Calculated properties

## AlAsS4 in I222
r²SCAN+rVV10 results
elastic shear modulus: 7.3 GPa
Young modulus: 19.0 GPa
ν: 0.30
density: 2.49 g/cm^3
hydrostatic bulk modulus: 11.3 GPa
elastic anisotropy (universal index): 25

## ZnNiO2 in R-3m
r²SCAN+U results
pressure coefficient of the band gap dE_g/dP: 25.4 meV/GPa
computed band-gap deformation potential dE_g/d ln V: -5.13 eV
computed slope of the minimum direct gap vs. ln(V/V_0): -5.25 eV
volume dependence of the magnetic moment, ∂ln m/∂ln V: 0.02
hydrostatic bulk modulus: 202 GPa

## GaPd4La2Sb3 in P-4m2
r2SCAN results
Ga 4s PDOS per atom integrated over occupied states: 1.3
centroid of the occupied Ga 4s PDOS (E_F = 0): -6.34 eV
Ga 4p PDOS per atom integrated over occupied states: 2.1
centroid of the occupied Ga 4p PDOS (E_F = 0): -2.93 eV
Sb 5s PDOS per atom integrated over occupied states: 1.5
centroid of the occupied Sb 5s PDOS (E_F = 0): -10.09 eV

## Ba2ZnSbAs in P21/m, at 300 K
r²SCAN+rVV10 results
median speed of heat-carrying phonons along the lowest-κ direction: 1.0 km/s
κ-weighted median phonon lifetime for transport along the least conductive direction: 11 ps

## YTeBr in Pmmn
AFQMC on cohesion (against r²SCAN+rVV10) results
cohesive energy correction ΔE_coh from AFQMC: -0.05 eV per atom

## Ba3Bi2P4O16 in C2/c
r2SCAN results
rms atomic displacement of barium per Cartesian direction at 0 K: 0.039 Å
rms atomic displacement of bismuth per Cartesian direction at 0 K: 0.034 Å
rms atomic displacement of phosphorus per Cartesian direction at 0 K: 0.043 Å
rms atomic displacement of oxygen per Cartesian direction at 0 K: 0.064 Å

## Nb2Ta2C3 in R3m
HSE06 results
density of states within about 0.2 eV of the Fermi energy: 0.158 states/eV per atom

## CuPd3Fe2 in P4/mmm
r2SCAN results
formation energy per atom: -0.1 eV per atom

## Al11CoLa in C2/m
r2SCAN results
formation energy per atom: -0.2 eV per atom

## Pt4Fe in I4/m
r2SCAN results
lowest Γ-point phonon frequency excluding acoustic modes (imaginary reported as negative): 92.72 cm^-1

## YFe4Al in F-43m
r2SCAN results
remark: metallic, and in good metals electrons carry most of the heat
B/G: 1.81
longitudinal acoustic velocity: 4.74 km/s
transverse speed of sound: 2.67 km/s
v_m: 2.97 km/s
T_Debye: 359 K
minimum lattice thermal conductivity: 0.92 W/(m K)

## Ga5As3Te3 in Pmm2
r2SCAN results
average volume per atom: 27 A^3/atom

## HgK6Se4(10-11) surface in P63mc, terminated by half a layer of K, with KSe2 beneath and, on the other side, terminated by half a layer of K, with Se beneath
r²SCAN+rVV10 results
mean surface energy γ: 0.43 J m⁻²
mean direction-averaged surface stress (tensile positive): 0.1 N/m

## Au2Sn2Sb in Cc
r²SCAN+rVV10 results
mean atoms-in-molecules (AIM) charge on Au: -0.80 e
mean atoms-in-molecules (AIM) charge on Sn: 0.63 e
mean atoms-in-molecules (AIM) charge on Sb: 0.34 e

## Pd12Mn3Hf in P4/mmm
r2SCAN results
bulk modulus: 168 GPa

## epsilon-NbN
PBEsol results
density of states within about 0.2 eV of the Fermi energy: 0.627 states/eV per atom

## eulytite (Bi4Si3O12)
r2SCAN results
position of the strongest Raman peak: 96 cm^-1
percentage contribution of the strongest mode to the total integrated Raman intensity: 36
Raman scattering efficiency of the most intense mode: 310 ×10⁻⁹ per cm per sr
total Raman scattering efficiency: 860 ×10⁻⁹ per cm per sr
average electronic permittivity ε_el: 3.93

## GaCo4CuS8(110) surface in F-43m, CuCo2GaS4-terminated, with 2 S beneath
r2SCAN results
work function Φ: 5.2 eV

## K3AuSn4 in Pmmn
r2SCAN results
Sn 5p PDOS per atom integrated over occupied states: 2.9
Sn 5p-band center vs. VBM (occupied states): -1.78 eV

## SnCd3SeTe3 in R3m
PBEsol results
average volume per atom: 27 A^3/atom

## monoclinic BiSe2(100) covered by cubic PtAl(110)
r²SCAN+rVV10 results
remark: this method failed a lab check: work of separation
work of separation (WoS): 1.71 J m⁻²

## RhCuCaO4 in Imma
HSE06 results
largest magnitude of the magnetisation integrated over one Cu-centred atomic sphere: 0.71 Bohr magnetons
largest magnitude of the magnetisation integrated over one Rh-centred atomic sphere: 0.56 Bohr magnetons

## film of Rh(001) on KMgF3(110)
r²SCAN+rVV10 with HSE06 band edges results
n-type Schottky barrier height: 3.83 eV

## ordered Hf0.75Ti0.25O2 in R-3m, pressure: 12 GPa
HSE06 results
volume change: -3.883 %